Calculated properties

monoclinic Ga3InPt (P21/m, #11) / DFT-r2SCAN / states at the Fermi level per eV per atom of its element (Pt 5d) 0.16 / states at the Fermi level per eV per atom of its element (In 5s) 0.093 / states at the Fermi level per eV per atom of its element (In 5p) 0.24 / states at the Fermi level per eV per atom of its element (Ga 4s) 0.086 / states at the Fermi level per eV per atom of its element (Ga 4p) 0.18
Ta6FeRu (I4/mmm) / DFT-r2SCAN / states at the Fermi level per eV per atom of its element (Ta 5d) 0.41 / states at the Fermi level per eV per atom of its element (Fe 3d) 0.33 / states at the Fermi level per eV per atom of its element (Ru 4d) 0.24
tetragonal HfInMgRh (P4mm, #99) / DFT-r2SCAN / states at the Fermi level per eV per atom of its element (Hf 5d) 0.57 / states at the Fermi level per eV per atom of its element (Rh 4d) 0.38 / states at the Fermi level per eV per atom of its element (In 5s) 0.031 / states at the Fermi level per eV per atom of its element (In 5p) 0.17
HfMn12 (C2) / DFT-r2SCAN / states at the Fermi level per eV per atom of its element (Hf 5d) 0.54 / states at the Fermi level per eV per atom of its element (Mn 3d) 0.44
orthorhombic AsCu2S3 (Cmc21, #36) / DFT-r2SCAN / states at the Fermi level per eV per atom of its element (Cu 3d) 0.60 / states at the Fermi level per eV per atom of its element (As 4s) 0.088 / states at the Fermi level per eV per atom of its element (As 4p) 0.12 / states at the Fermi level per eV per atom of its element (S 3p) 0.60
hexagonal PrSnZn (P63/mmc, #194) / DFT-r2SCAN / states at the Fermi level per eV per atom of its element (Pr 5d) 0.38 / states at the Fermi level per eV per atom of its element (Zn 3d) 0.005 / states at the Fermi level per eV per atom of its element (Sn 5s) 0.005 / states at the Fermi level per eV per atom of its element (Sn 5p) 0.11
orthorhombic As5Ba2Pd3 (Ibam, #72) / DFT-r2SCAN / states at the Fermi level per eV per atom of its element (Ba 5d) 0.22 / states at the Fermi level per eV per atom of its element (Pd 4d) 0.38 / states at the Fermi level per eV per atom of its element (As 4s) 0.062 / states at the Fermi level per eV per atom of its element (As 4p) 0.49
monoclinic Na3O12Ta4Yb (Pm, #6) / DFT-r2SCAN / states at the Fermi level per eV per atom of its element (Yb 5d) 0.024 / states at the Fermi level per eV per atom of its element (Yb 4f) 0.61 / states at the Fermi level per eV per atom of its element (Ta 5d) 0.79 / states at the Fermi level per eV per atom of its element (O 2p) 0.021
monoclinic PtRhY3 (P21/c, #14) / DFT-r2SCAN / states at the Fermi level per eV per atom of its element (Y 4d) 0.79 / states at the Fermi level per eV per atom of its element (Rh 4d) 0.22 / states at the Fermi level per eV per atom of its element (Pt 5d) 0.12
Pd7AuSe2 (I4/mmm) / DFT-r2SCAN / states at the Fermi level per eV per atom of its element (Pd 4d) 0.67 / states at the Fermi level per eV per atom of its element (Au 5d) 0.23 / states at the Fermi level per eV per atom of its element (Se 4p) 0.83
hexagonal CuScSi (P63mc, #186) / DFT-r2SCAN / states at the Fermi level per eV per atom of its element (Sc 3d) 0.23 / states at the Fermi level per eV per atom of its element (Cu 3d) 0.046 / states at the Fermi level per eV per atom of its element (Si 3p) 0.054
HfNi2B2 (I4/mmm) / DFT-r2SCAN / states at the Fermi level per eV per atom of its element (Hf 5d) 0.50 / states at the Fermi level per eV per atom of its element (Ni 3d) 0.68 / states at the Fermi level per eV per atom of its element (B 2p) 0.26
cubic Cr4MoRu (F-43m, #216) / DFT-r2SCAN / states at the Fermi level per eV per atom of its element (Mo 4d) 1.03 / states at the Fermi level per eV per atom of its element (Cr 3d) 0.82 / states at the Fermi level per eV per atom of its element (Ru 4d) 1.17
tetragonal Al2Cu4MgSc (P4/mmm, #123) / DFT-r2SCAN / states at the Fermi level per eV per atom of its element (Sc 3d) 0.75 / states at the Fermi level per eV per atom of its element (Cu 3d) 0.079 / states at the Fermi level per eV per atom of its element (Al 3p) 0.35
hexagonal Mo3RbS3 (P63/m, #176) / DFT-r2SCAN / states at the Fermi level per eV per atom of its element (Mo 4d) 0.014 / states at the Fermi level per eV per atom of its element (S 3p) 0.002
tetragonal CuRuZn (P4/nmm, #129) / DFT-r2SCAN / states at the Fermi level per eV per atom of its element (Ru 4d) 0.96 / states at the Fermi level per eV per atom of its element (Cu 3d) 0.087 / states at the Fermi level per eV per atom of its element (Zn 3d) 0.014